- ZrO2 (Pca21): r2SCAN maximum thickness-shear-mode (TSM) coupling coefficient k² 2.5 %, largest thin-film piezoelectric coefficient e$_{31}$,f 1.54 C m⁻², largest piezoelectric energy harvesting (PEH) figure of merit 9.5 GPa
- sulvanite (Cu$_{3}$VS$_{4}$): r2SCAN maximum thickness-shear-mode (TSM) coupling coefficient k² 0.7 %, largest thin-film piezoelectric coefficient e$_{31}$,f 0.13 C m⁻², largest piezoelectric energy harvesting (PEH) figure of merit 0.3 GPa